Calculations on W6B4C (space group Pbam) with r2SCAN yield a states at the Fermi level of 0.29 per eV per atom.
Calculations on Mg2Ni2Ge3 (space group C2/m) with r2SCAN yield a states at the Fermi level of 0.34 per eV per atom.
Calculations on Ca2Au3Ga (space group Cm) with r2SCAN yield a states at the Fermi level of 0.52 per eV per atom.
Calculations on Sc4Rh3Al16 (space group P4/mmm) with r2SCAN yield a states at the Fermi level of 0.27 per eV per atom.
With r2SCAN, we obtain for BaNi4P2 (space group R-3m) a states at the Fermi level of 0.87 per eV per atom.
Calculations on BaAgCd2 (space group Cmcm) with r2SCAN yield a states at the Fermi level of 0.43 per eV per atom.
With r2SCAN, we obtain for V2FePtN (space group P4/mmm) a states at the Fermi level of 0.74 per eV per atom.
Calculations on ZrTaC (space group C2/m) with r2SCAN yield a states at the Fermi level of 0.58 per eV per atom.
Calculations on trirutile-type LiV2F6 with r²SCAN+U yield a states at the Fermi level of 0.25 per eV per atom.
With r2SCAN, we obtain for Pd3BiP (space group Imma) a states at the Fermi level of 0.35 per eV per atom.
With r2SCAN, we obtain for Bi3SiO7 (space group P63) a states at the Fermi level of 0.25 per eV per atom.
With r2SCAN, we obtain for Sc4As3S (space group Cmmm) a states at the Fermi level of 0.23 per eV per atom.
Calculations on Pd8ZnSe2 (space group Cm) with r2SCAN yield a states at the Fermi level of 0.45 per eV per atom.
Calculations on ScTiNiSi2 (space group C2/m) with r2SCAN yield a states at the Fermi level of 0.45 per eV per atom.
Calculations on Nb6WMo5 (space group Immm) with r2SCAN yield a states at the Fermi level of 0.56 per eV per atom.
With r2SCAN, we obtain for HgIn8 (space group I4/mmm) a states at the Fermi level of 0.43 per eV per atom.